Simulation summary

compound, space group, theory, result
trigonal AlN3P3Sb5, P3m1, HSE06, unit-cell volume 307.5 Å³; number of atoms in the cell 12; volume per atom 25.63 Å³
rhombohedral Se3TeZn4, R3m, r2SCAN+rVV10, cell volume V (hexagonal axes) 572.6 Å³; number of formula units Z 3; volume per atom 23.86 Å³